DFT results

Task: estimate the r²SCAN result for GdMo2O9Sb [C2/c].
Answer: 5s-projected electron count per Sb site in the occupied bands 1.5, VBM-referenced center of mass of the occupied Sb 5s partial DOS -5.62 eV, 5p-projected electron count per Sb site in the occupied bands 1.5, VBM-referenced center of mass of the occupied Sb 5p partial DOS -3.11 eV, 2p-projected electron count per O site in the occupied bands 4.8 and VBM-referenced center of mass of the occupied O 2p partial DOS -2.59 eV

Task: estimate the r²SCAN result for CTeZr2 [R3m].
Answer: 4d-projected electron count per Zr site in the occupied bands 3.0, 2p-projected electron count per C site in the occupied bands 3.3, barycentre of the filled part of the C 2p band referenced to the Fermi energy -3.47 eV, 5s-projected electron count per Te site in the occupied bands 1.7, barycentre of the filled part of the Te 5s band referenced to the Fermi energy -12.58 eV and 5p-projected electron count per Te site in the occupied bands 4.4

Task: estimate the r²SCAN result for YMgZn2Ga2 [P-3m1].
Answer: 4d-projected electron count per Y site in the occupied bands 2.5, barycentre of the filled part of the Y 4d band referenced to the Fermi energy -2.30 eV, 3d-projected electron count per Zn site in the occupied bands 9.9, barycentre of the filled part of the Zn 3d band referenced to the Fermi energy -7.65 eV, 4s-projected electron count per Ga site in the occupied bands 1.4 and barycentre of the filled part of the Ga 4s band referenced to the Fermi energy -6.77 eV

Q: What does r²SCAN give for AuBaPPd2 [P4/nmm]?
A: The 3p-projected electron count per P site in the occupied bands is 4.0 and the barycentre of the filled part of the P 3p band referenced to the Fermi energy is -3.87 eV.

Q: What does r²SCAN+rVV10 give for C18H22N2O6 [C2]?
A: The 2p-projected electron count per N site in the occupied bands is 3.2 and the VBM-referenced center of mass of the occupied N 2p partial DOS is -5.59 eV.

Task: estimate the r²SCAN+rVV10 result for NaAg2ICl6 [P1].
Answer: 4d-projected electron count per Ag site in the occupied bands 9.9, VBM-referenced center of mass of the occupied Ag 4d partial DOS -2.14 eV, 5p-projected electron count per I site in the occupied bands 4.0, 3p-projected electron count per Cl site in the occupied bands 5.5 and VBM-referenced center of mass of the occupied Cl 3p partial DOS -2.83 eV

Q: What does r²SCAN give for CsNiPu2S4 [Cmcm]?
A: The 5p-projected electron count per Cs site in the occupied bands is 6.0, the barycentre of the filled part of the Cs 5p band referenced to the Fermi energy is -8.90 eV, the 3d-projected electron count per Ni site in the occupied bands is 8.7, the barycentre of the filled part of the Ni 3d band referenced to the Fermi energy is -1.86 eV, the 6d-projected electron count per Pu site in the occupied bands is 2.1 and the 5f-projected electron count per Pu site in the occupied bands is 5.4.

Q: What does r²SCAN+rVV10 give for F11I2Sb2 [C2]?
A: The 5s-projected electron count per Sb site in the occupied bands is 0.6, the barycentre of the filled part of the Sb 5s band referenced to the Fermi energy is -9.41 eV, the 5p-projected electron count per Sb site in the occupied bands is 0.8, the barycentre of the filled part of the Sb 5p band referenced to the Fermi energy is -6.07 eV, the 5p-projected electron count per I site in the occupied bands is 4.4 and the barycentre of the filled part of the I 5p band referenced to the Fermi energy is -2.16 eV.